First-principles data

| Compound | Symmetry | Functional | Remark | Electron mobility at 300 K (mean over directions) [cm²/(V s)] | Electron mobility at 300 K (in the basal plane) [cm²/(V s)] | Electron mobility at 300 K (along c) [cm²/(V s)] |
|---|---|---|---|---|---|---|
| Mg2SeTe | P4/mmm | PBEsol on HSE06 bands with spin–orbit coupling | doubtful | 109.6 | 107.7 | 113.5 |